DFT results

r2SCAN predicts that monoclinic CmAsS (P21/m) has a formation energy with spin-orbit coupling of -1.682 eV/atom and a states at Fermi level with spin-orbit coupling of 0.003 per eV per atom.